[DFT (r2SCAN)] K5Y2Si4O13F in P21/m: E(VB) − E(VB−1) = 0.01 eV
[DFT (r2SCAN)] CaZn(SO4)2 in C2/m: E(VB) − E(VB−1) = 0.07 eV
[DFT (r2SCAN)] LaIrSi in P4/nmm: E(VB) − E(VB−1) = 0.59 eV
[r²SCAN+rVV10] C16H10N4 in P-1: E(VB) − E(VB−1) = 0.67 eV
[DFT (r2SCAN)] YAgS2 in P-421m: E(VB) − E(VB−1) = 0.46 eV
[DFT (r2SCAN)] Cu2GaAlO4 in P-3m1: E(VB) − E(VB−1) = 0.00 eV
[DFT (r2SCAN)] CaSn2S3 in I4/mmm: E(VB) − E(VB−1) = 0.25 eV
[DFT (r2SCAN)] CdGaON in Pca21: E(VB) − E(VB−1) = 0.00 eV
[DFT (r2SCAN)] CaSc2O4 in Cmcm: E(VB) − E(VB−1) = 0.12 eV
[r²SCAN+rVV10] Nb3SeBr4Cl3 in P3m1: E(VB) − E(VB−1) = 0.00 eV
[DFT (r2SCAN)] CsAl(SO4)2 in P-3m1: E(VB) − E(VB−1) = 0.00 eV
[DFT (r2SCAN)] KAc2TaO6 in C2/m: E(VB) − E(VB−1) = 0.01 eV
[r²SCAN+rVV10] AgGa2AsSe2 in I-4m2: E(VB) − E(VB−1) = 0.00 eV
[r²SCAN+rVV10] Cs3Na2SnP3 in Cmce: E(VB) − E(VB−1) = 0.00 eV
[r²SCAN+rVV10] Ta3TeIBr6 in P3m1: E(VB) − E(VB−1) = 0.00 eV
[r²SCAN+rVV10] RbNaPtCl6 in P312: E(VB) − E(VB−1) = 0.00 eV